r²SCAN predicts that SrTiO3 in R3m has a total magnetic moment of 0.00 μB/formula unit.
r²SCAN predicts that Pt9Cu3B5 in P-62m, hexagonal has a net magnetic moment of 0.00 μB/formula unit.
LDA+U gives FeAl2F9 in P-3m1, trigonal (remark: other calculations of this phase find no net moment) a total magnetic moment of 5.00 μB/formula unit.
r²SCAN predicts that MgNi8 in I4/mmm, tetragonal has a magnetic moment of 4.67 μB/formula unit.
r2SCAN+rVV10 predicts that FeTiO2 in R-3m, rhombohedral has a net magnetic moment of 4.61 μB/formula unit.
r2SCAN+rVV10 gives Li3AuSn in R3m, rhombohedral a net moment per formula unit of 0.00 μB.
GGA-PBEsol predicts that CsCl-type iron monoaluminide (remark: other calculations of this phase find no net moment) has a total spin moment of 0.71 μB per formula unit.
r2SCAN+U predicts that Sr6Ni4Ga2O17 in P-6, hexagonal has a net magnetic moment of 0.00 μB per formula unit.
GGA-PBE predicts that Zr2NiAl4Si2 in I4/mmm, tetragonal has a total spin moment per formula unit of 0.00 μB.
HSE06 predicts that AgInVF6 in F-43m, cubic (remark: another spin order may be lower) has a net magnetic moment of 1.00 μB/formula unit.
GGA-PBE gives NbMoCo6 in P4/mmm, tetragonal (remark: another spin order may be lower) a net magnetisation per formula unit of 1.15 μB.
r2SCAN+U gives MnFeCr2O8 in Pmma, orthorhombic (remark: the magnetic order is undecided) a net magnetic moment of 0.00 μB per formula unit.
r²SCAN predicts that BiGa2S4 in P4/nnc, tetragonal has a net magnetic moment of 0.00 μB/formula unit.
r2SCAN+rVV10 gives FrCaI3 in Pnma, orthorhombic a net moment per formula unit of 0.00 μB.
r²SCAN gives LuOF in R-3m a total spin moment of 0.00 μB/formula unit.
r2SCAN+U predicts that Li3CrV4O8 in C2/m (remark: the magnetic order is undecided) has a total magnetic moment per formula unit of 0.00 μB.
r²SCAN gives strontium indium sulfide in Cccm, orthorhombic a total magnetic moment per formula unit of 0.00 μB.
r²SCAN predicts that dimanganese trioxide in R-3, rhombohedral has a net magnetic moment of 0.00 μB per formula unit.
GGA-PBEsol predicts that AgCuF6 in P312 has a total spin moment of 0.02 μB per formula unit.
r²SCAN predicts that LuYO2(O2) in Cm, monoclinic has a magnetic moment of 0.00 μB/formula unit.
r²SCAN gives RhCo6Pt in P-6m2, hexagonal a net moment of 12.46 μB/formula unit.
r²SCAN predicts that CaTaNbO6 in Pna2_1, orthorhombic has a magnetic moment per formula unit of 0.00 μB.
LDA gives HfVS2Se2 in P-3m1 (remark: another spin order may be lower) a total spin moment of 0.58 μB/formula unit.
PBEsol+U gives Pr2MnTiO6 in Fm-3m, cubic (remark: not the ground state) a net magnetic moment of 9.0 μB/formula unit.
r²SCAN gives CdZnB4S8 in P-4 a net magnetic moment of 0.00 μB per formula unit.
r²SCAN gives Er3Cu3AlSi2 in Cmc21 (remark: 4f moments left out) a magnetic moment of 0.00 μB per formula unit.
r2SCAN+U gives Ni2ZrSnO6 in R3, rhombohedral a total magnetic moment per formula unit of 0.00 μB.
GGA-PBEsol predicts that RuWO5 in I4mm, tetragonal (remark: another spin order may be lower) has a magnetic moment of 0.67 μB/formula unit.
r²SCAN predicts that CrSn2 in P6222 (remark: another spin order may be lower) has a total magnetic moment of 3.86 μB/formula unit.
r²SCAN predicts that AlVO4 in P-1 has a total magnetic moment per formula unit of 0.00 μB.
MS2 predicts that ScAu4 in I4/m, tetragonal has a total magnetic moment of 0.00 μB/formula unit.
mBEEF predicts that MgVN2 in R-3m (remark: other calculations of this phase find no net moment) has a net moment of 0.99 μB/formula unit.